Calculated properties

When Sc2Te2Se (space group Cc, no. 9) is calculated with HSE06 (remark: without LO-TO splitting), the highest phonon wavenumber at q = 0 (without LO–TO splitting) is 281 1/cm.